## MnSnF6 in P-1
DFT (PBEsol) results
remark: not the ground state
unit-cell volume: 122.2 Å³
number of atoms in the cell: 8

## Cs₂LiInBr₆ in P4/mmm
DFT (PBEsol) results
cell volume: 328.4 Å³
number of formula units Z: 1

## Th₂S₃ in Pnma
vdW-DF3-opt2 results
cell volume: 458.8 Å³
number of formula units Z: 4
volume per atom: 22.94 Å³

## rock-salt SnSe in Fm3̄m
DFT (LDA) results
cell volume V (8 atoms): 205.9 Å³

## RbK3Li12Nb16O32 in P-3m1
DFT (r2SCAN) results
cell volume V: 661.8 Å³
number of formula units Z: 1

## GdFe2Ni6Si3 in C2/c
PBE+U results
cell volume: 600.5 Å³
number of formula units Z: 4

## Co₂RhAl in P4/mmm
hybrid DFT (HSE06) results
unit cell volume: 50.95 Å³
number of formula units Z: 1

## Sc₆Pd₂GaSn₃ in I4mm
DFT (r2SCAN) results
unit cell volume (24 atoms): 492.4 Å³

## Cu₂PdZn₄ in I4/mmm
r2SCAN+SOC results
unit cell volume: 202.0 Å³
number of atoms in the cell: 14

## Zn₃Be₃Se₅Te in P3m1
DFT (PBEsol) results
volume of the unit cell (Z = 1): 245.4 Å³

## Ti3ZrC2As2 in P3m1
DFT (PBEsol) results
unit-cell volume: 109.4 Å³
number of formula units Z: 1

## ScMnPt₂ in P4/mmm
DFT (r2SCAN) results
unit cell volume: 63.72 Å³
number of formula units Z: 1

## HfPdNiAl in P-6m2
DFT (r2SCAN) results
unit cell volume: 124.0 Å³
number of atoms in the cell: 8

## HgO in P6₃mc
r2SCAN+SOC results
conventional cell volume (20 atoms): 345.2 Å³
volume per atom: 17.26 Å³

## CsCl-type CoAl
DFT (PBE) results
volume of the conventional unit cell: 23.17 Å³
number of atoms in the cell: 2
volume per atom: 11.58 Å³

## V₃Re in P4/mmm
PET-OMat-S (machine-learned potential) results
volume of the conventional unit cell: 54.79 Å³
number of formula units Z: 1

## C16 Zr₂Ni in I4/mcm
DFT (PBEsol) results
cell volume: 212.2 Å³
number of atoms in the cell: 12
volume per atom: 17.69 Å³

## W₃Zn in Pm3̄n
WC results
unit-cell volume: 120.7 Å³
number of atoms in the cell: 8
volume per atom: 15.08 Å³

## W
r2SCAN, at 300 K with vibrations results
conventional cell volume (2 atoms): 31.96 Å³
volume per atom: 15.98 Å³

## Ga2AlP3 in F222
DFT (PBEsol) results
cell volume V: 384.0 Å³
number of atoms in the cell: 24

## Hg₄Te₃Se in P4̄3m
optB88-vdW results
unit cell volume: 268.5 Å³
number of formula units Z: 1

## Yb2Ni12P7 in P-6
PBE+D3 results
cell volume (Z = 1): 250.1 Å³

## ScZn2 in P6/mmm
DFT (r2SCAN) results
unit cell volume (Z = 1): 51.30 Å³

## Hf₇O₁₁N₂ in P1
r2SCAN+rVV10 results
unit cell volume: 227.0 Å³
number of formula units Z: 1

## RuCoNi2Si8 in Cmmm
PET-OMat-S (machine-learned potential) results
cell volume: 327.9 Å³
number of atoms in the cell: 24

## MoGe in P4/nmm
DFT (r2SCAN) results
unit cell volume: 60.60 Å³
number of formula units Z: 2
volume per atom: 15.15 Å³

## In₃AlN₄ in Pm
GFN1-xTB (tight binding) results
volume of the conventional unit cell: 128.4 Å³
number of formula units Z: 1

## CdZn₃Se₄ in Pm
Stillinger-Weber (force field) results
cell volume V: 191.3 Å³
number of formula units Z: 1

## La₃SbN in Pm3̄m
DFT (r2SCAN) results
conventional cell volume (Z = 1): 131.1 Å³

## B3 TiC
LDA+SOC results
unit cell volume: 100.3 Å³
number of formula units Z: 4

## Hf₂InC MAX phase
DFT (PBEsol) results
cell volume V: 137.8 Å³
number of formula units Z: 2
volume per atom: 17.22 Å³

## Ga₅InP₆ in P3m1
DFT (PBEsol) results
cell volume V (12 atoms): 251.2 Å³
volume per atom: 20.93 Å³